Calculated properties

## BaNi₂(PO₄)₂ in R3̄
r2SCAN+U results
max. phonon frequency: 1166 cm^-1
mean vibrational frequency: 456 cm^-1
Debye characteristic temperature from the first moment of the phonon spectrum: 874 K
largest gap in the phonon spectrum: 303 cm^-1
zero-point energy (ZPE): 84.7 meV atom⁻¹
specific isochoric heat capacity c_v at T = 298 K: 0.496 J/g·K

## RbUS4 in C2/c
r2SCAN+rVV10 shifted to the HSE06 gap results
long-wavelength limit of the optical refractive index n_∞: 2.38
clamped-ion dielectric permittivity ε(∞): 5.64
n(589 nm): 2.65
long-wavelength birefringence: 0.194
Δn at 589 nm: 0.421
energy at which direct absorption first reaches 1 per micrometre: 1.85 eV

## TlPd₂S₃ in P3̄m1
DFT-r2SCAN results
NN Pd–S separation: 2.36 angstrom
NN Tl–Pd separation: 3.09 angstrom

## Cd₂HgZnS₄ in R3m
DFT-r2SCAN results
minimum optical phonon frequency ω_min at the Γ point (imaginary modes negative): 23.41 cm^-1
lattice contribution to the thermal conductivity normal to the c axis at 300 K: 2.523 W m-1 K-1

## hexagonal YGaO₃ in P6₃cm
DFT-r2SCAN results
computed smallest direct band-gap energy E_g,dir: 3.68 eV

## Ba6Pt2Se in C2/m
r2SCAN+rVV10 results
energy per unit area required to peel a layer from the bulk: 35.5 meV/Å^2
E_exf (no vdW term): 28.6 meV/Å^2

## KIrO₃ in Pm3̄m
DFT-r2SCAN results
largest site-resolved magnetic moment: 0.78 Bohr magnetons
net magnetization: 0.38 T
absolute DOS spin polarization at E_F: 1 %
FM stabilisation energy against the most favourable competing order: 6 meV per magnetic atom

## ZnNi₂IrO₆ in R3, at 600 K
r2SCAN+U results
intragrain lattice thermal conductivity along a for a grain size of 100 nm: 2.6 W m-1 K-1
intragrain lattice thermal conductivity along b for a grain size of 100 nm: 2.6 W m-1 K-1
c-axis lattice thermal conductivity of a single 100 nm grain: 2.5 W m-1 K-1

## La₂TeS₂ in Immm
r2SCAN+rVV10 results
energy above hull (E_hull): 106 meV atom⁻¹
cohesive energy E_c: 5.66 eV per atom
density ρ: 4.37 g cm⁻³
spin-orbit-corrected formation energy per atom: -2.237 eV per atom

## Li2CuAs in P63/mmc, holes
r2SCAN+SOC results
remark: The undoped crystal's own electrons and holes change the coefficient by 10 μV/K or more up to 10²¹ per cm³ at 300 K, up to 10²¹ at 600 K and up to 10²¹ at 900 K, and the second set's often at heavier doping and lower temperature too. Those values hang on the overlap, and on giving electrons and holes the same relaxation time. r2SCAN can close a real gap. HSE06 gives these bands no gap
thermopower at 900 K for a doping level of 1e+18 cm⁻³: 39 μV K⁻¹
thermopower at 900 K for a doping level of 1e+19 cm⁻³: 40 μV K⁻¹
thermopower at 900 K for a doping level of 1e+20 cm⁻³: 41 μV K⁻¹
thermopower at 900 K for a doping level of 1e+21 cm⁻³: 37 μV K⁻¹

## RbTbSe₂(101̄4) (R3̄m)/SiC(110) (F4̄3m) interface
r2SCAN+rVV10 with HSE06 band edges results
remark: 4f levels left out
band offset VBM(RbTbSe₂) − VBM(SiC): -0.178 eV
band offset CBM(RbTbSe₂) − CBM(SiC): 0.137 eV

## TiPtPdAu in I4̄m2, (100) facet, 5.9 Å film
DFT-HSE06 results
density of electronic states g(E) within roughly 0.2 eV on either side of the Fermi level: 0.520 states/eV per atom